First-principles data

Within r²SCAN+SOC, Sn₃Ta₂Ti₃Zr [Amm2] is found to have a DOS near E_F (about ±0.2 eV) of 0.529 states/eV per atom. Ca₂Mg₁₇ [R-3m] was studied in r²SCAN, where its mean atoms-in-molecules (AIM) basin volume for Ca equals 18.4 Å^3 and its mean atoms-in-molecules (AIM) basin volume for Mg equals 18.7 Å^3. Within r²SCAN, Al₄Au₃InSr₂ [P-4m2] is found to have a G of 33.2 GPa, an elastic modulus (E) of 87.0 GPa, a Poisson ratio of 0.31, a density of 7.51 g/cc, a bulk modulus (K) of 76.0 GPa and a universal elastic anisotropy index of 0.34. Within HSE06+SOC, conduction-band electrons in LiO₄Rb₂V [Cmc2₁] (remark: The electrons are so heavy that they may hop rather than move in bands, which the calculation assumes) is found to have a largest ratio of power factor to scattering time at 300 K of 7.9 ×10¹⁰ W/(m K² s), a largest ratio of power factor to scattering time at 600 K of 8.6 ×10¹⁰ W/(m K² s) and a largest ratio of power factor to scattering time at 900 K of 7.5 ×10¹⁰ W/(m K² s). Within HSE06+SOC, conduction-band electrons in As₄BeSn₂Zn [I-42m] is found to have a maximum S²σ/τ at 300 K for abs(S) ≥ 100 μV/K of 3.4 ×10¹⁰ W/(m K² s), a maximum S²σ/τ at 600 K for abs(S) ≥ 100 μV/K of 13 ×10¹⁰ W/(m K² s) and a maximum S²σ/τ at 900 K for abs(S) ≥ 100 μV/K of 31 ×10¹⁰ W/(m K² s). F₆K₄Pb [R-3c] was studied in r²SCAN shifted to the HSE06 gap+SOC, where its refractive index in the long-wavelength limit equals 1.53, its ε_∞ equals 2.33, its refractive index n (λ = 589 nm) equals 1.54, its static electronic birefringence equals 0.011, its Δn(589 nm) equals 0.011 and its Abbe no. equals 38. Within r²SCAN, niobium incorporated on the tungsten sublattice (Nb_W) (site 2 of 4) in Ni₃W₄ [P1] (1 in 16) is found to have a ΔE_sub of -0.28 eV. Ge₄LuMn₂Ru₂Sc [C222] was studied in MACE-MPA-0 (machine-learned potential), where its Debye temperature (elastic) equals 308.9 K. Rb2SrF2I2 [I4/mmm] (on the lattice of Rb2CaF2I2) was studied in PBEsol, where its conduction-band effective mass equals 0.32 m0. GeO₄Sn [Cmmm] (1 + 1 superlattice) was studied in HSE06 (remark: doubtful: two programs disagree under PBEsol), where its calculated E_g equals 3.06 eV. Within r²SCAN+U, Ti3O4 [C2/m] is found to have a max. atomic moment of 0.92 μB, a magnetization of 0.00 T and a ferromagnetic stabilization energy relative to the lowest competing magnetic order of -124 meV per magnetic atom. Within r²SCAN shifted to the HSE06 gap+SOC, BaAuNpO6 [C2] is found to have a refractive index in the long-wavelength limit of 2.12, an ε_∞ of 4.48, a refractive index n (λ = 589 nm) of 2.26, a static electronic birefringence of 0.234, a Δn(589 nm) of 0.280 and an optical absorption edge at 1 μm⁻¹ (direct transitions only) of 2.38 eV. ZnSc2O4 [Fd-3m] (at 300 K) was studied in r²SCAN, where its 50% quantile of the κ_L-weighted phonon frequency distribution equals 66 cm^-1 and its 90% quantile of the κ_L-weighted phonon frequency distribution equals 211 cm^-1. In2Ga9Al [P4/mmm] was studied in r²SCAN, where its elastic modulus c11 equals 89.6 GPa, its elastic modulus c12 equals 54.5 GPa, its elastic modulus c13 equals 33.4 GPa, its elastic modulus c33 equals 67.5 GPa, its elastic modulus c44 equals 5.4 GPa and its elastic modulus c66 equals 18.0 GPa. Within r²SCAN+rVV10, La3MgN [Cmmm] is found to have a volume-normalised absorption cross-section of a small spherical particle in water over 400–700 nm of 29 μm²/μm³ and a volume-normalised absorption cross-section of a small spherical particle in water over 700–1350 nm of 5.9 μm²/μm³. MnCo3Ni [Cm] was studied in LDA (remark: doubtful: it includes the strain energy of another functional's geometry), where its E_f equals 0.04 eV atom⁻¹. MoNF3 [P-1] was studied in r²SCAN+rVV10, where its energy above the hull (EAH) equals 84 meV/atom, its atomization energy per atom equals 4.71 eV atom⁻¹ and its density equals 3.76 g/cc. LiMn₃S₆ [C2/m] was studied in r²SCAN, where its EFG V_zz (Li) equals -0.10 ×10²¹ V/m², its modulus of the lithium nuclear quadrupole coupling e²Qq/h equals 0.093 MHz and its highest ν_NQR(Li) equals 0.047 MHz. Cl₆InNaTl [P-31c] was studied in r²SCAN+rVV10, where its magnitude of the spin contribution to the thallium magnetic moment in the presence of SOC equals 0.29 μB. Holes in LiGaBr4 [P21/c] was studied in r²SCAN+SOC, where its largest ratio of power factor to scattering time at 300 K equals 5.9 ×10¹⁰ W/(m K² s), its largest ratio of power factor to scattering time at 600 K equals 10 ×10¹⁰ W/(m K² s) and its largest ratio of power factor to scattering time at 900 K equals 11 ×10¹⁰ W/(m K² s). Within r²SCAN+rVV10 with HSE06 band edges, a fluorite CaF₂ (110)/rock-salt KI (100) stack is found to have a valence band discontinuity ΔE_v (positive if higher in CaF₂) of -3.53 eV and a conduction band discontinuity ΔE_c (positive if higher in CaF₂) of 1.26 eV. Within r²SCAN, the 237Np Mössbauer spectrum of InNpO₆Rb₂ [Fm-3m] is found to have a Np Mössbauer shift δ (w.r.t. NpAl₂) of -79 mm/s and a Np quadrupole coupling constant of 0.00 mm/s. Within r²SCAN, CaCs₃F₉Hg₂ [P-3m1] is found to have an effective mass of electrons in the (001) plane of 0.49 m0 and an electron effective mass along c of 0.75 m0. Within r²SCAN+U, NbVO4 [P2/c] is found to have a minimum Nb–O interatomic distance of 1.89 angstrom and a minimum V–O interatomic distance of 1.98 angstrom.